Zn$_{3}$Co$_{4}$V (I4/mmm) was studied in r²SCAN, where its ρλ product along the least favorable axis equals 40.0 ×10⁻¹⁶ Ω m². IrNiFe$_{2}$ (Cmmm) was studied in r²SCAN, where its ρλ product along the least favorable axis equals 20.4 ×10⁻¹⁶ Ω m². Within r²SCAN, CrRuRh2 (Pmm2) is found to have a ρλ product along the least favorable axis of 14.7 ×10⁻¹⁶ Ω m². Within r²SCAN, SnAu$_{6}$Mn (C2/m) is found to have a ρλ product along the least favorable axis of 16.0 ×10⁻¹⁶ Ω m² and a spin polarization of the current of 40 %. W4MoCr5 (P4/mmm) was studied in r²SCAN, where its ρλ product along the least favorable axis equals 12.3 ×10⁻¹⁶ Ω m² and its spin polarization of the current equals -25 %. CaMnPd6 (P4/mmm) was studied in r²SCAN, where its ρλ product along the least favorable axis equals 23.3 ×10⁻¹⁶ Ω m². AlZn$_{2}$AuY (Imm2) was studied in r²SCAN, where its ρλ product along the least favorable axis equals 13.8 ×10⁻¹⁶ Ω m². In$_{4}$AuBa$_{2}$Ge$_{3}$ (P$\bar{4}$m2) was studied in r²SCAN, where its ρλ product along the least favorable axis equals 148 ×10⁻¹⁶ Ω m². Within r²SCAN, Zn$_{5}$Sc$_{4}$Y (P4/mmm) is found to have a ρλ product along the least favorable axis of 18.4 ×10⁻¹⁶ Ω m². MnTaB$_{3}$ (Cmcm) was studied in r²SCAN, where its ρλ product along the least favorable axis equals 30.5 ×10⁻¹⁶ Ω m². Within r²SCAN, ordered YSe$_{0.75}$S$_{0.25}$ (Cmmm) is found to have a ρλ product along the least favorable axis of 33.1 ×10⁻¹⁶ Ω m². La2Ir2Pt2P3 (I-4m2) was studied in r²SCAN, where its ρλ product along the least favorable axis equals 46.4 ×10⁻¹⁶ Ω m². Within r²SCAN, SnNi$_{5}$Sc$_{12}$ (Immm) is found to have a ρλ product along the least favorable axis of 37.0 ×10⁻¹⁶ Ω m² and a spin polarization of the current of 0.0 %. PuY$_{4}$Se$_{5}$ (Immm) was studied in r²SCAN, where its ρλ product along the least favorable axis equals 22.8 ×10⁻¹⁶ Ω m². RuScSi$_{2}$ (Pnma) was studied in r²SCAN, where its ρλ product along the least favorable axis equals 34.0 ×10⁻¹⁶ Ω m². CrFeNi (I4mm) was studied in r²SCAN, where its ρλ product along the least favorable axis equals 44.7 ×10⁻¹⁶ Ω m² and its spin polarization of the current equals 50 %. Ba$_{6}$ON$_{2}$F$_{3}$ (C2/m) was studied in r²SCAN, where its ρλ product along the least favorable axis equals 45.7 ×10⁻¹⁶ Ω m². Within r²SCAN, Rh$_{3}$MgSc$_{2}$ (P$\bar{3}$m1) is found to have a ρλ product along the least favorable axis of 16.0 ×10⁻¹⁶ Ω m². Within r²SCAN, AgPt$_{8}$Y$_{3}$ (R3m) is found to have a ρλ product along the least favorable axis of 15.4 ×10⁻¹⁶ Ω m². ScPdBaTe$_{3}$ (P2$_{1}$/m) was studied in r²SCAN+rVV10, where its ρλ product along the least favorable axis equals 203 ×10⁻¹⁶ Ω m². Within r²SCAN, GaRh$_{2}$Y$_{6}$ (Immm) is found to have a ρλ product along the least favorable axis of 50.8 ×10⁻¹⁶ Ω m². Within r²SCAN, ScNdGe (I4/mmm) is found to have a ρλ product along the least favorable axis of 72.2 ×10⁻¹⁶ Ω m² and a spin polarization of the current of 64 %. AsP (P$\bar{3}$m1) was studied in r²SCAN+rVV10, where its ρλ product along the least favorable axis equals 317 ×10⁻¹⁶ Ω m². YMg14Ni (Amm2) was studied in r²SCAN, where its ρλ product along the least favorable axis equals 28.1 ×10⁻¹⁶ Ω m². Pd$_{4}$CaSi$_{3}$ (P4/mmm) was studied in r²SCAN, where its ρλ product along the least favorable axis equals 20.4 ×10⁻¹⁶ Ω m². Within r²SCAN, Pt$_{3}$PdLa$_{2}$Sb$_{4}$ (P$\bar{4}$m2) is found to have a ρλ product along the least favorable axis of 49.8 ×10⁻¹⁶ Ω m². Within r²SCAN, RhRu$_{2}$Zr$_{4}$ (R$\bar{3}$m) is found to have a ρλ product along the least favorable axis of 15.7 ×10⁻¹⁶ Ω m². Rh$_{2}$PdMgO$_{6}$ (Cmmm) was studied in r²SCAN, where its ρλ product along the least favorable axis equals 57.0 ×10⁻¹⁶ Ω m² and its spin polarization of the current equals -14 %. Within r²SCAN, NiSi$_{3}$P$_{2}$ (P1) is found to have a ρλ product along the least favorable axis of 442 ×10⁻¹⁶ Ω m². Hf$_{2}$MgP$_{3}$ (P$\bar{3}$m1) was studied in r²SCAN, where its ρλ product along the least favorable axis equals 61.6 ×10⁻¹⁶ Ω m². Within r²SCAN, Rh$_{5}$MnSc$_{4}$ (P4/mmm) is found to have a ρλ product along the least favorable axis of 22.5 ×10⁻¹⁶ Ω m² and a spin polarization of the current of -2 %. ZnPt$_{2}$Sr (R$\bar{3}$m) was studied in r²SCAN, where its ρλ product along the least favorable axis equals 25.6 ×10⁻¹⁶ Ω m².